r²SCAN with HSE06 band edges gives Co vacancy in CoPSe (Pbca) (remark: further charges may be stable) a number of singly occupied orbitals in the +1 charge state of 0.00, a number of singly occupied orbitals in the 0 charge state of 1 and a number of singly occupied orbitals in the -2 charge state of 1. r²SCAN+rVV10 with HSE06 band edges predicts that nitrogen incorporated on the oxygen sublattice in PdGeO₄ (C2/m, No. 12) (4i position, fractional coordinates 0.39, 0, 0.14) has a number of singly occupied orbitals in the +1 charge state of 0.00, a number of singly occupied orbitals in the 0 charge state of 1 and a number of singly occupied orbitals in the -1 charge state of 0.00. r²SCAN with HSE06 band edges gives K vacancy in K2Ca6Si4O15 (P2/c) (remark: further charges may be stable) a number of singly occupied orbitals in the 0 charge state of 1 and a number of singly occupied orbitals in the -1 charge state of 0.00. r²SCAN with HSE06 band edges gives lithium incorporated on the calcium sublattice in orthorhombic CaSiN₂ (8c position, (x, y, z) = (0.24, 0.51, 0.57)) (remark: further charges may be stable) a number of singly occupied orbitals in the 0 charge state of 1 and a number of singly occupied orbitals in the -1 charge state of 0.00. r²SCAN with HSE06 band edges predicts that a native nitrogen interstitial in β-Ge₃N₄ (P6₃/m, No. 176) (remark: further charges may be stable) has a number of singly occupied orbitals in the +3 charge state of 0.00, a number of singly occupied orbitals in the +1 charge state of 0.00, a number of singly occupied orbitals in the 0 charge state of 1, a number of singly occupied orbitals in the -1 charge state of 0.00 and a number of singly occupied orbitals in the -3 charge state of 0.00. r²SCAN+rVV10 with HSE06 band edges gives chlorine incorporated on the selenium sublattice in CuAlP₂Se₆ (R3, No. 146) (site 9b, x/a = 0.01, y/b = 0.35, z/c = 0.15) a number of singly occupied orbitals in the +1 charge state of 0.00, a number of singly occupied orbitals in the 0 charge state of 1 and a number of singly occupied orbitals in the -1 charge state of 0.00. r²SCAN with HSE06 band edges gives interstitial Ta in Pb2ZrTiO6 (R3m) a number of singly occupied orbitals in the +5 charge state of 0.00, a number of singly occupied orbitals in the +4 charge state of 1 and a number of singly occupied orbitals in the +3 charge state of 0.00. r²SCAN+rVV10 with HSE06 band edges predicts that Sr vacancy in SrCa2Se3 (P-3m1) has a number of singly occupied orbitals in the -1 charge state of 1 and a number of singly occupied orbitals in the -2 charge state of 0.00. r²SCAN with HSE06 band edges predicts that magnesium incorporated on the sodium sublattice in K₅Na₃Mo₄O₁₆ (P1, No. 1) (Wyckoff position 1a (0.7, 0.36, 0.08)) (remark: further charges may be stable) has a number of singly occupied orbitals in the +1 charge state of 0.00 and a number of singly occupied orbitals in the 0 charge state of 1. r²SCAN with HSE06 band edges predicts that manganese incorporated on the lithium sublattice in lithiowodginite (LiTa₃O₈) (remark: further charges may be stable) has a number of singly occupied orbitals in the +5 charge state of 1, a number of singly occupied orbitals in the +4 charge state of 2, a number of singly occupied orbitals in the +3 charge state of 3, a number of singly occupied orbitals in the +2 charge state of 4 and a number of singly occupied orbitals in the +1 charge state of 5. r²SCAN with HSE06 band edges predicts that lanthanum incorporated on the calcium sublattice in Ca₂HfZrO₆ (P2₁/c, No. 14) (remark: further charges may be stable) has a number of singly occupied orbitals in the +1 charge state of 0.00 and a number of singly occupied orbitals in the 0 charge state of 1. r²SCAN+rVV10 with HSE06 band edges gives a native tin interstitial in SnO (Pmn2₁, No. 31) (remark: further charges may be stable) a number of singly occupied orbitals in the +2 charge state of 0.00, a number of singly occupied orbitals in the +1 charge state of 1 and a number of singly occupied orbitals in the 0 charge state of 0.00. r²SCAN+rVV10 with HSE06 band edges gives a rubidium vacancy in Rb₂Pt₃S₄ (Fmmm, No. 69) (remark: further charges may be stable) a number of singly occupied orbitals in the 0 charge state of 1 and a number of singly occupied orbitals in the -1 charge state of 0.00. r²SCAN with HSE06 band edges gives fluorine incorporated on the oxygen sublattice in GaVO₄ (Cmcm, No. 63) (8f site at (0, 0.24, 0.03)) (remark: further charges may be stable) a number of singly occupied orbitals in the +1 charge state of 0.00 and a number of singly occupied orbitals in the 0 charge state of 1. r²SCAN with HSE06 band edges predicts that Be on Ge's site in Ag2BeGeSe4 (I-4) (remark: further charges may be stable) has a number of singly occupied orbitals in the 0 charge state of 0.00, a number of singly occupied orbitals in the -1 charge state of 1 and a number of singly occupied orbitals in the -2 charge state of 0.00. r²SCAN with HSE06 band edges predicts that a nitrogen vacancy in LiSi₂N₃ (Cmc2₁, No. 36) (Wyckoff position 4a (0, 0.23, 0.57)) (remark: further charges may be stable) has a number of singly occupied orbitals in the +3 charge state of 0.00, a number of singly occupied orbitals in the +1 charge state of 0.00, a number of singly occupied orbitals in the 0 charge state of 1, a number of singly occupied orbitals in the -1 charge state of 0.00, a number of singly occupied orbitals in the -2 charge state of 1 and a number of singly occupied orbitals in the -3 charge state of 0.00.